Formula & Theory & Result \\
\hline
Pd4S(100)/Ca2SnO4(010) stack & r²SCAN+rVV10 & shortest interfacial contact distance 2.11 Å; interfacial dipole 1.94 eV \\
cubic C(110)/SrNb2O6(010) stack & r²SCAN+rVV10 & shortest interfacial contact distance 1.41 Å \\